{"compound": "Zn2MgS3", "space_group": "Imm2", "system": "Zn_S defect, site 4d at 0 0.17 0.26, in the growth that favours it most", "method": "r2SCAN with HSE06 band edges", "remark": "further charges may be stable", "defect formation enthalpy with the Fermi energy at midgap [eV]": 2.91}